With the study of adsorption in HSE06+D4 (starting from r2SCAN+rVV10's structures), we obtain for Cd3Te2Se(010) surface in Cc (remark: at this coverage) an adsorption energy of H by HSE06+D4 of 1.66 eV.